Simulation summary

InAl7N8 in Cm by r²SCAN (remark: signs depend on the cell's orientation) -> r$_{42}$ -0.09 pm/V, r$_{33}$ 0.04 pm/V, r$_{13}$ 0.03 pm/V, r$_{51}$ 0.00 pm/V
MgMnCr4O8 in F-43m by r2SCAN+U -> net magnetization 0.00 μB per atom
Sr2CaAg2 in P4/mbm by r²SCAN -> CIE L* 84, CIELAB red-green coordinate a* 3, CIE b* 3, C* value in CIELAB color space 4
Ba$_{3}$Zn$_{2}$NpO$_{9}$ in P-3m1, trigonal by r²SCAN -> Ba 5d partial density of states at the Fermi level per eV per Ba atom 0.007, Zn 3d partial density of states at the Fermi level per eV per Zn atom 0.10, Np 6d partial density of states at the Fermi level per eV per Np atom 0.002, Np 5f partial density of states at the Fermi level per eV per Np atom 0.27, O 2p partial density of states at the Fermi level per eV per O atom 0.15
NiZr(BO$_{3}$)$_{2}$ in R-3, rhombohedral by r²SCAN -> formation energy from the elements -2.63 eV atom⁻¹
W in Im-3m, cubic by PBEsol+SOC -> density of states N(E) averaged over approximately E$_{F}$ ± 0.2 eV 0.408 states/eV per atom, average v$_{F}$ 7.949 10⁵ m/s
BN in F-43m, cubic, N-site S paired with interstitial H (S$_\text{N}$–H$_\text{i}$) by HSE (remark: S_N–H_i(+2) is lower with its parts further apart) -> metastable transition level ε(+1/+2) measured from the VBM 2.67 eV, metastable transition level ε(+1/+2) measured down from the CBM 3.12 eV
Nb5Te in Cmmm by r²SCAN -> hyperbolic bandwidth 0.00 eV, absorptive part ε$_{2}$ of the interband dielectric function averaged from 800 to 2500 nm 53